Within DFT (LDA), WC-type tantalum carbide is found to have a cell volume of 22.13 Å³ and a number of atoms in the cell of 2.
CsAu (cesium auride) (Pm3̄m) was studied in WC, where its cell volume (2 atoms) equals 71.34 Å³.
Within vdW-DF-C09, HfPd₄Au (F4̄3m) is found to have a cell volume of 386.0 Å³ and a number of atoms in the cell of 24.
Within r²SCAN+rVV10, AlGeTe (P3m1) is found to have a cell volume (Z = 2) of 168.3 Å³.
Within DFT-r2SCAN, Li3Rh4O8 (R-3m) is found to have a cell volume (hexagonal axes, 45 atoms) of 459.0 Å³.
BiInSe2Te (R3m) was studied in PBE+D3(BJ), where its cell volume (hexagonal axes, 15 atoms) equals 427.9 Å³.
Within DFT-r2SCAN, Sc₃PtAu₂ (P4/mmm) is found to have a cell volume of 112.8 Å³, a number of atoms in the cell of 6 and a volume per atom of 18.79 Å³.
Within SevenNet-l3i5 (machine-learned potential), MgBH₅ (C2/c) is found to have a cell volume (Z = 4) of 267.4 Å³.
Within r²SCANh, Mg₃ZnS₄ (P2/m) is found to have a cell volume of 289.8 Å³ and a number of formula units Z of 2.
Within GFN1-xTB (tight binding), Sn₂GeSi (R3m) is found to have a cell volume (hexagonal axes) of 334.4 Å³, a number of formula units Z of 3 and a volume per atom of 27.87 Å³.
Within mBEEF, TaNi (Pm3̄m) is found to have a cell volume of 27.73 Å³, a number of atoms in the cell of 2 and a volume per atom of 13.86 Å³.
MgPbZnSe₃ (P3m1) was studied in TM (remark: doubtful: the cell isn't fully relaxed), where its cell volume (Z = 1) equals 133.1 Å³.
Within DFT-r2SCAN, Zr₄MnCu (I422) is found to have a cell volume (12 atoms) of 235.6 Å³.
Y₂BiO₂ (I4/mmm) was studied in DFT-PBE, where its cell volume (Z = 2) equals 205.2 Å³ and its volume per atom equals 20.52 Å³.
MgScAuPt (P4mm) was studied in DFT-r2SCAN, where its cell volume equals 70.62 Å³ and its number of formula units Z equals 1.
NbW₃S₇Se (Pm) was studied in GFN1-xTB (tight binding), where its cell volume (12 atoms) equals 204.4 Å³.